DFT results

[DFT-r2SCAN] Pt3Ge4 in R-3m: unit cell volume (hexagonal axes) = 370.6 Å³, number of formula units Z = 3, volume per atom = 17.65 Å³
[DFT-HSE06] Be4TeS3 in Pmc21: unit cell volume = 514.6 Å³, number of formula units Z = 4
[rev-vdW-DF2] CaLa2PtAl3Ge2 in Amm2: unit cell volume (Z = 2) = 401.2 Å³, volume per atom = 22.29 Å³
[SevenNet-l3i5+D3(BJ) (machine-learned potential)] Si2COS in Cc: unit cell volume = 313.1 Å³, number of formula units Z = 4, volume per atom = 15.65 Å³
[DFT-r2SCAN] YbAgSn in P-6m2: unit cell volume = 214.0 Å³, number of atoms in the cell = 9
[r2SCAN+rVV10] Al2MoTe4 in P422: unit cell volume = 418.2 Å³, number of formula units Z = 2, volume per atom = 29.87 Å³
[rigid-ion Morse (force field)] Li8SiGeO8 in Amm2: unit cell volume = 342.7 Å³, number of formula units Z = 2
[DFT-PBE] Si5GeP8 in Pm: unit cell volume = 289.3 Å³, number of atoms in the cell = 14
[r2SCAN+D3(BJ)] 3R-MoSe2 in R3m: unit cell volume (hexagonal axes, 9 atoms) = 184.1 Å³, volume per atom = 20.46 Å³
[DFT-PBEsol] tin(IV) sulfide in Fdd2: unit cell volume (Z = 8) = 660.3 Å³, volume per atom = 27.51 Å³
[DFT-r2SCAN] K3Er(SO4)3 in Pc: unit cell volume (Z = 4) = 1129 Å³
[DFT-r2SCAN] Cu2HgSnSSe3 in Cm: unit cell volume (16 atoms) = 380.9 Å³
[HISS] Zr6PtAg in Pm-3: unit cell volume = 165.3 Å³, number of formula units Z = 1, volume per atom = 20.66 Å³
[DFT-PBE] InLiO in P4/mmm: unit cell volume = 42.12 Å³, number of atoms in the cell = 3
[PET-OMat-S (machine-learned potential)] PbGd2NiO5 in Immm: unit cell volume (Z = 2) = 253.8 Å³
[DFT-r2SCAN] WRe3Ir2Al4 in P4mm: unit cell volume (Z = 1) = 140.8 Å³, volume per atom = 14.08 Å³
[DFT-r2SCAN] Y2Sc6AlGaN10 in C2: unit cell volume (40 atoms) = 468.0 Å³
[PET-OMAD-S (machine-learned potential)] CoPO in P2_13: unit cell volume (12 atoms) = 122.1 Å³
[HSE06+D3] Al4O5Cl2 in Immm: unit cell volume (Z = 2) = 257.6 Å³
[optPBE-vdW] LaAgN in P4/nmm: unit cell volume (Z = 2) = 114.2 Å³
[DFT-r2SCAN] Zr3Pd in I-42m: unit cell volume = 672.6 Å³, number of atoms in the cell = 32, volume per atom = 21.02 Å³
[DFT-r2SCAN] Ba4Nb12O19 in I4/mmm: unit cell volume (Z = 2) = 954.8 Å³
[PET-OMat-S+D3(BJ) (machine-learned potential)] Al2PAs in R-3m: unit cell volume (hexagonal axes) = 533.2 Å³, number of atoms in the cell = 24
[DFT-r2SCAN] Pd2CuZn9 in P-1: unit cell volume (Z = 1) = 166.1 Å³, volume per atom = 13.84 Å³